Compound; Space group; Case; Method; Remark; Result
monoclinic Au1 Bi1 O1 S1; C2/m; -; r2SCAN + SOC; The undoped crystal's own electrons and holes change the coefficient by 10 μV/K or more up to 10²⁰ per cm³ at 300 K, up to 10²⁰ at 600 K and up to 10²⁰ at 900 K, and the second set's often at heavier doping and lower temperature too. Those values hang on the overlap, and on giving electrons and holes the same relaxation time. r2SCAN can close a real gap. HSE06 gives these bands a gap of 0.03 eV; "undoped conductivity σ divided by scattering time τ at 300 K 12 ×10¹⁸ per Ω m s; undoped conductivity σ divided by scattering time τ at 600 K 14 ×10¹⁸ per Ω m s; undoped conductivity σ divided by scattering time τ at 900 K 17 ×10¹⁸ per Ω m s"
rhombohedral Ge2 P2 Sr1; R-3m; at 300 K; r2SCAN+rVV10; -; "κL along a in a single 100 nm grain 5.6 W m⁻¹ K⁻¹; b-axis lattice thermal conductivity of a single 100 nm grain 5.6 W m⁻¹ K⁻¹; κL ∥ c (within one 100 nm grain) 2.3 W m⁻¹ K⁻¹"
NbNiCuIn; F-43m; -; r2SCAN meta-GGA; -; D(EF) 0.54 per eV per atom
rhombohedral H6 K2 O6 Pb1; R-3; hole-type charge carriers; r2SCAN + SOC; -; "maximum power factor divided by relaxation time at 300 K 21 ×10¹⁰ W/(m K² s); maximum power factor divided by relaxation time at 600 K 25 ×10¹⁰ W/(m K² s); maximum power factor divided by relaxation time at 900 K 24 ×10¹⁰ W/(m K² s)"
Cu2ZnGeSe2S2; Fmm2; -; r2SCAN meta-GGA; -; "vib. free energy (50 K) 33 meV atom⁻¹; vib. free energy (100 K) 29 meV atom⁻¹; vib. free energy (200 K) 10 meV atom⁻¹; vib. free energy (298 K) -20 meV atom⁻¹; vib. free energy (600 K) -153 meV atom⁻¹; vib. free energy (1000 K) -388 meV atom⁻¹"
CdZn4S2Se3; R3m; -; PET-OMat-S (machine-learned potential); -; frequency of the lowest Γ-point optical mode (negative values denote imaginary frequencies) 33.62 cm-1
monolayer PtSe2 on AuIn2(111); -; -; r2SCAN+rVV10; -; "ideal work of separation (unrelaxed) 0.616 J/m²; interface distance d 2.55 Å; WF of the contact 4.22 eV; ΔE_vac on adding the sheet 0.626 eV"
tetragonal Be1 Cd1 Ge2 P4; I-4; cadmium vacancy (V(Cd)); r2SCAN with HSE06 band edges; further charges may be stable; "number of unpaired electrons in the +1 charge state 1; number of unpaired electrons in the 0 charge state 0.00; number of unpaired electrons in the -2 charge state 0.00"
tetragonal Ge1 Hf2 Sb3; P-4m2; -; r2SCAN meta-GGA; -; "imaginary part of the interband dielectric function at 0.5 eV 36; imaginary part of the interband dielectric function at 0.75 eV 23; imaginary part of the interband dielectric function at 1 eV 23; imaginary part of the interband dielectric function at 1.25 eV 19; imaginary part of the interband dielectric function at 1.5 eV 17; imaginary part of the interband dielectric function at 2 eV 24"
rhombohedral Cd1 Ga1 Sb1 Se1; R3m; lithium substituting for cadmium (Li(Cd)); HSE06 hybrid DFT; -; "(0/-) level relative to the valence band maximum 0.03 eV; (0/-) level's depth below the conduction band minimum 0.94 eV"
monoclinic Ba6 S1 Se3 Te2; C2/m; electrons as charge carriers; HSE06 + SOC; -; "Seebeck coefficient (1e+18 cm⁻³ doping, 600 K) -582 μV K⁻¹; Seebeck coefficient (1e+19 cm⁻³ doping, 600 K) -385 μV K⁻¹; Seebeck coefficient (1e+20 cm⁻³ doping, 600 K) -196 μV K⁻¹; Seebeck coefficient (1e+21 cm⁻³ doping, 600 K) -58 μV K⁻¹"
orthorhombic Ba2 H2 O1; Ibam; -; r2SCAN+rVV10; -; formation energy per atom -1.45 eV/atom
Na2Sc2SeTe3; C2; on the lattice of Na2Ga2SeTe3; DFT (PBEsol); -; "frequency of the lowest Γ-point optical mode (negative values denote imaginary frequencies) 24.09 cm-1; average high-frequency dielectric constant 6.136; n∞ (orientational average) 2.477"
triclinic C₃H₆N₈; P-1; at 1 GPa; r2SCAN+rVV10; -; theoretical Eg (direct) 4.344 eV
orthorhombic Ag1 In1 S3 Ti1; Cmcm; -; r2SCAN meta-GGA; -; "Ag 4d PDOS per atom integrated over occupied states 9.8; DOS-weighted average of E − E_VBM over occupied Ag 4d states -4.28 eV; In 5s PDOS per atom integrated over occupied states 1.3; DOS-weighted average of E − E_VBM over occupied In 5s states -4.60 eV; In 5p PDOS per atom integrated over occupied states 1.6; Ti 3d PDOS per atom integrated over occupied states 2.6"
orthorhombic Ba6 Cd2 In3 Na1; Immm; -; r2SCAN meta-GGA; -; frequency of the lowest Γ-point optical mode (negative values denote imaginary frequencies) 24.39 cm-1